Calculated properties

Formula, Space group, System, Method, Volume [Å³ per atom]
rhombohedral Ca2OsBiO6, "R-3, no. 148", (0001) in-plane biaxial strain of -2%, r2SCAN, 14
Ca2LaNbO6, R3, at 4 GPa, PBEsol, 14
monoclinic Cu2AlSe2S, "Cc, no. 9", -, r2SCAN, 20
trigonal ordered Ta1.25Nb0.75C, "P3m1, no. 156", -, r2SCAN, 14